DFT results

rVV10 predicts that Ta$_{2}$Mo$_{2}$SSe$_{6}$I in Pm (close dopant pair) has a defect pairing energy (negative when pairing is favourable) of 0.187 eV.
DFT (PBEsol) predicts that In$_{7}$GaGeP$_{7}$ in P1 (intermediate pair configuration) has a defect pairing energy (negative when pairing is favourable) of -0.001 eV.